Computed values

## Si: the Si(001) surface with 1 B, 1 Cl and 3 H added, and 1 Si removed, structure 7ce710
PBEsol results
E_rel (start = 0): -0.13 eV

## HfO2: monoclinic HfO2 with 1 C and 1 F added, and 3 O removed, in charge state −1, structure b2dfec
PBEsol results
E_rel (start = 0): 0.31 eV